Crystal & Space group & Functional & Remark & Result \\
\hline
Li3PTe4 & I-43m & r2SCAN & - & density 4.355 g/cm³; mean distance to the nearest neighbour 2.700 Å; lattice constant a 7.541 Å; mean distance from the Li site to its 4 nearest neighbours 3.092 Å \\
amorphous 65.6HfO₂–23.3ZrO₂–11.1Y₂O₃ (mol%) & - & r²SCAN+rVV10 & a learned potential made the glass & density 7.821 g/cm³; Young's modulus 142.652 GPa; mean coordination of the cations 6.529; mean bond length 2.159 Å; formation energy -3.757 eV/atom \\
Pr₆Y₁₇Mg₄Pt₇ & P6₃mc & PBEsol & - & density 6.94 g/cm³; states at Fermi level 1.14 per eV per atom \\
Ti2GeO2 & Pmmn & PBEsol & - & density 5.82 g/cm³; states at Fermi level 0.39 per eV per atom \\